Calculations on holes in scheelite-type NaTcO4 (I41/a) with HSE06+SOC yield a Seebeck coefficient at 600 K and a carrier concentration of 1e+18 cm⁻³ of 845 μV K⁻¹, a Seebeck coefficient at 600 K and a carrier concentration of 1e+19 cm⁻³ of 647 μV K⁻¹, a Seebeck coefficient at 600 K and a carrier concentration of 1e+20 cm⁻³ of 449 μV K⁻¹ and a Seebeck coefficient at 600 K and a carrier concentration of 1e+21 cm⁻³ of 255 μV K⁻¹. Calculations on Cu3NiO6 (No. 164) with r2SCAN+U yield a mass per unit volume of 5.22 g/cm^3, a formation energy ΔEcp relative to the most competing phases of 111 meV per atom and a N(EF) of 0.30 per eV per atom. Calculations on CaRh2O4 (Cmcm) with DFT (PBEsol) yield a formation energy per atom of -1.38 eV per atom. With r2SCAN meta-GGA, we obtain for BaYInO4 (No. 14) an energy above the ground-state hull of 0.0 meV per atom, a cohesive energy Ec of 5.72 eV per atom and a mass per unit volume of 6.26 g/cm^3. Calculations on Mg2InBi2 (P4/mbm) with r2SCAN+rVV10 yield an In 5s projected DOS at the Fermi level (states/eV per In atom) of 0.041, an In 5p projected DOS at the Fermi level (states/eV per In atom) of 0.31, a Bi 6s projected DOS at the Fermi level (states/eV per Bi atom) of 0.037 and a Bi 6p projected DOS at the Fermi level (states/eV per Bi atom) of 0.43. Calculations on the (110) surface plane of Bi6Cr2O15 (No. 37) (O termination above Cr, O, O, O, Bi, O and Bi, from the bulk band edges) with r2SCAN meta-GGA yield a surface ionization potential of 8.10 eV. Calculations on hexagonal C (0001)/CaZnF4 (101) with r2SCAN+rVV10 yield a closest atomic contact across the interface of 2.73 Å and an interface dipole potential step ΔV of -0.246 eV. Calculations on rubidium aluminum sulfate (RbAl(SO4)2) (No. 12) with r2SCAN meta-GGA yield a mean atomic volume of 13.7 Å³/atom. Calculations on Mo-site Gd (Gd_Mo) in 2H-molybdenum disulphide with r2SCAN+rVV10 with HSE06 band edges (remark: further charges may be stable; 4f levels left out) yield a charge-state transition level (−1/0) referenced to the VBM of 0.16 eV and a charge-state transition level (−1/0) under the CBM of 1.32 eV. With DFT (PBEsol), we obtain for KRb2Ag3BiSb (No. 160) a bulk modulus B of 19 GPa. Calculations on conduction-band electrons in PrPdP (No. 194) with r2SCAN+SOC (remark: The undoped crystal's own electrons and holes change the coefficient by 10 μV/K or more up to 10²¹ per cm³ at 300 K, up to 10²¹ at 600 K and up to 10²¹ at 900 K, and the second set's often at heavier doping and lower temperature too. Those values hang on the overlap, and on giving electrons and holes the same relaxation time. r2SCAN can close a real gap. In the DFT code and without spin-orbit coupling, HSE06 gives these bands no gap) yield a Seebeck coefficient at 300 K and a carrier concentration of 1e+18 cm⁻³ of -4 μV K⁻¹, a Seebeck coefficient at 300 K and a carrier concentration of 1e+19 cm⁻³ of -4 μV K⁻¹, a Seebeck coefficient at 300 K and a carrier concentration of 1e+20 cm⁻³ of -4 μV K⁻¹ and a Seebeck coefficient at 300 K and a carrier concentration of 1e+21 cm⁻³ of -6 μV K⁻¹. Calculations on Rb3KCu2P2 (No. 6) with PET-MAD-S 1.6+D3(BJ) (machine-learned potential) yield a G_VRH of 12.09 GPa, a Young's modulus (Voigt–Reuss–Hill average) of 31.35 GPa, a Poisson's ratio (Hill) of 0.297, a longitudinal sound velocity vl (polycrystalline) of 3.384 km s⁻¹, a transverse elastic wave velocity in the polycrystal of 1.820 km s⁻¹ and a ΘD (elastic) of 200.3 K. With r2SCAN+rVV10, we obtain for BeS (110)/CaF2 (111) a work of separation per unit area of 0.91 J/m², a closest atomic contact across the interface of 1.54 Å and an interface dipole potential step ΔV of 2.00 eV. Calculations on Mn2Te3 (P21/m) with r2SCAN meta-GGA yield a d ln μ/d ln V of the magnetic moment μ of 0.36 and an inverse volume compressibility of 36.5 GPa. Calculations on Au-site Mo (Mo_Au) in tetra-auricupride (AuCu) (substitution level 1/16) with BEEF-vdW yield an electronic density of states near the Fermi level (within about 0.4 eV) of 0.377 states/eV per atom. With DFT (PBEsol), we obtain for magnesium sulfide (MgS) (No. 136) a frequency of the lowest Γ-point optical mode (negative values denote imaginary frequencies) of 40.23 1/cm, a Tr(κL)/3 at 300 K of 14.89 W/m-K, a κ_lat ⊥ c at 300 K of 13.39 W/m-K, a lattice thermal conductivity parallel to c (300 K) of 17.88 W/m-K and an average lattice thermal conductivity of the isotopically pure crystal at 300 K of 15.29 W/m-K.